Simulation summary

Cd₂ZnTe₂Se in Cmc2₁ was studied in r2SCAN+rVV10, where its vibrational free energy (50 K) equals 20 meV/atom, its vibrational free energy (100 K) equals 13 meV/atom, its vibrational free energy (200 K) equals -16 meV/atom, its vibrational free energy (298 K) equals -56 meV/atom, its vibrational free energy (600 K) equals -223 meV/atom and its vibrational free energy (1000 K) equals -504 meV/atom.

Within r²SCAN, Y₆P₃TeS₂ in C2/m is found to have an absorption of a small sphere in water (400 to 700 nm) of 9.5 μm²/μm³ and an absorption of a small sphere in water (700 to 1350 nm) of 25 μm²/μm³.

CsKFe4S6 in Amm2 was studied in r²SCAN, where its energy above hull equals 5 meV/atom, its cohesive energy equals 4.09 eV/atom and its density equals 3.29 g/cm³.

K₂BaThSe₄ in P2/m was studied in r2SCAN+rVV10, where its mean electron mass equals 0.79 electron masses.

Within r²SCAN, Ca₂InGe in Amm2 is found to have a field gradient Vzz (In) of -5.64 ×10²¹ V/m², a field gradient's asymmetry (In) of 0.14, a quadrupole coupling size (In) of 105 MHz, a highest NQR line (In) of 17.5 MHz, a field gradient Vzz (Ge) of -4.04 ×10²¹ V/m² and a field gradient's asymmetry (Ge) of 0.65.

Within WC, CdZn₃SeTe₃ in R3m is found to have a volume of 28.7 Å³ per atom.

Within GGA-PBEsol, ScGaN2 in P3m1 (at 3 GPa) is found to have a hole mass (harmonic mean over directions) of 2.275 m_e.

Ti₇SnO in P3m1 was studied in r²SCAN, where its volume equals 15.9 Å³ per atom.

Within HSE06 + SOC, electrons in Ba2CaP2 in P21/c is found to have a highest power factor over relaxation time (300 K) of 6.9 ×10¹⁰ W/(m K² s), a highest power factor over relaxation time (600 K) of 14 ×10¹⁰ W/(m K² s) and a highest power factor over relaxation time (900 K) of 18 ×10¹⁰ W/(m K² s).

NiPdAu2In in P3m1 was studied in PET-OMat-S (machine-learned potential), where its energy of formation equals -0.08 eV per atom.

Within r²SCAN, Li3Tl3PdO8 in R-3m is found to have a mean Bader basin volume (Li) of 3.3 Å³, a mean Bader basin volume (Tl) of 16.0 Å³, a mean Bader basin volume (Pd) of 10.6 Å³ and a mean Bader basin volume (O) of 14.1 Å³.

Within r²SCAN, LaAuH in P4/nmm is found to have an interband ε2 (0.5 eV) of 4.0, an interband ε2 (0.75 eV) of 13, an interband ε2 (1 eV) of 11, an interband ε2 (1.25 eV) of 10, an interband ε2 (1.5 eV) of 13 and an interband ε2 (2 eV) of 7.9.